{"compound": "non-crystalline O0.6Sr0.2Ti0.2", "system": "Eu_Sr center, site-averaged", "method": "HSE06", "remark": "this method missed its lab check; a learned potential made the glass", "vertical CTL (+1 → 0) vs. VBM [eV]": 3.99, "E_CBM − ε_vert(+1→0) [eV]": 0.81, "vertical CTL (0 → +1) vs. VBM [eV]": 1.51, "E_CBM − ε_vert(0→+1) [eV]": 3.29}
{"compound": "non-crystalline O0.6La0.4", "system": "P_La center, site-averaged", "method": "HSE06", "remark": "this method missed its lab check; a learned potential made the glass", "vertical CTL (0 → +1) vs. VBM [eV]": 0.19, "E_CBM − ε_vert(0→+1) [eV]": 4.53}
{"compound": "non-crystalline O0.6Al0.4", "system": "Se_O center, site-averaged", "method": "HSE06", "remark": "this method missed its lab check; a learned potential made the glass; often inside a band", "vertical CTL (+1 → +2) vs. VBM [eV]": -0.39, "E_CBM − ε_vert(+1→+2) [eV]": 5.85}
{"compound": "amorphous HfO2", "system": "H on O's site, mean over sites", "method": "HSE06", "remark": "this method missed its lab check; a learned potential made the glass; only 1 of 6 sites gave a value", "vertical CTL (+1 → 0) vs. VBM [eV]": 5.57, "E_CBM − ε_vert(+1→0) [eV]": 0.07}